Computed values

Ir-193 Mossbauer data on IrCo (No. 8) was studied in DFT (r2SCAN), where its mean IS (vs. metallic Ir) equals 0.60 mm/s.
Within DFT (r2SCAN), Ir-193 Mossbauer data on Ir5Mg2B2P (No. 127) is found to have a mean IS (vs. metallic Ir) of -0.54 mm/s.
Ir-193 Mossbauer data on Ir5Co3 (No. 65) was studied in DFT (r2SCAN), where its mean IS (vs. metallic Ir) equals 0.52 mm/s.
Within DFT (r2SCAN), the 193Ir Mössbauer spectrum of La2MgIr5B2 (P4/mbm) is found to have a mean IS (vs. metallic Ir) of 0.05 mm/s.